DFT results

Q: What does r2SCAN give for TiC (titanium carbide) (P63/mmc, #194)?
A: The shear modulus is 151 GPa and the Young's modulus is 378 GPa.
In experiments on TiC (Fm-3m), the shear modulus is 188 GPa (isotropic average) and the Young's modulus is 440 GPa.

Q: What does r2SCAN give for SnPdCe (Pnma, #62)?
A: The shear modulus is 32 GPa and the Young's modulus is 85 GPa.

Task: estimate the r2SCAN result for NaNbF6 (sodium hexafluoroniobate) (R-3, #148).
Answer: shear modulus 6 GPa and Young's modulus 11 GPa

Task: estimate the r2SCAN result for sulvanite VCu3S4 (P-43m, #215).
Answer: shear modulus 28 GPa and Young's modulus 70 GPa

Task: estimate the PBE result for B2 AlIr (Pm-3m, #221).
Answer: shear modulus 103.6 GPa and Young's modulus 270 GPa

Q: What does PBE give for AlCu2Mg (Fm-3m, #225)?
A: The shear modulus is 45.4 GPa and the Young's modulus is 118 GPa.

Task: estimate the r2SCAN result for Al2Cs2Sb2O7 (P-3m1, #164).
Answer: shear modulus 24 GPa and Young's modulus 62 GPa

Task: estimate the r2SCAN+rVV10 result for HgBaGeSe4 (Ama2, #40).
Answer: shear modulus 15 GPa and Young's modulus 39 GPa

Task: estimate the r2SCAN+rVV10 result for LiRb7C48Cl8 (Pm, #6).
Answer: shear modulus 55 GPa and Young's modulus 136 GPa

Task: estimate the r2SCAN result for WUO6 (R-3, #148).
Answer: shear modulus 46 GPa and Young's modulus 95 GPa

Q: What does PBE give for Mn3Si (trimanganese silicide) (Pm-3n, #223)?
A: The shear modulus is 104.6 GPa and the Young's modulus is 267 GPa.

Q: What does r2SCAN give for La2O2Te (lanthanum oxytelluride) (I4/mmm, #139)?
A: The shear modulus is 36 GPa and the Young's modulus is 92 GPa.

Q: What does r2SCAN give for Os2ThSi2 (I4/mmm, #139) (no spin)?
A: The shear modulus is 104 GPa and the Young's modulus is 265 GPa.

Task: estimate the r2SCAN+rVV10 result for SnHgRb2Te4 (I-42m, #121).
Answer: shear modulus 12 GPa and Young's modulus 30 GPa

Task: estimate the r2SCAN result for VTaTiB6 (P-6m2, #187).
Answer: shear modulus 249 GPa and Young's modulus 581 GPa

Q: What does PBE give for gersdorffite (nickel arsenic sulfide) (P213, #198)?
A: The shear modulus is 60 GPa and the Young's modulus is 152 GPa.

Task: estimate the PBE result for RhScB4 (Cmmm, #65).
Answer: shear modulus 146.6 GPa and Young's modulus 362 GPa

Task: estimate the r2SCAN result for OsTh2Si3 (P6/mmm, #191).
Answer: shear modulus 77 GPa and Young's modulus 194 GPa

Q: What does r2SCAN give for Gd2Li2KAs3 (R-3m, #166)?
A: The shear modulus is 34 GPa and the Young's modulus is 81 GPa.

Task: estimate the r2SCAN+rVV10 result for Pt4Se3S (P-42m, #111).
Answer: shear modulus 25 GPa and Young's modulus 71 GPa

Task: estimate the r2SCAN result for Ta2BaNaO6 (Fm-3m, #225).
Answer: shear modulus 113 GPa and Young's modulus 287 GPa

Task: estimate the r2SCAN result for PbAuPd (Pnma, #62).
Answer: shear modulus 24 GPa and Young's modulus 66 GPa

Task: estimate the r2SCAN result for NbCo (Pm-3m).
Answer: shear modulus 83 GPa and Young's modulus 219 GPa

Q: What does r2SCAN give for Fe2LaSi3 (Cmcm, #63)?
A: The shear modulus is 69 GPa and the Young's modulus is 176 GPa.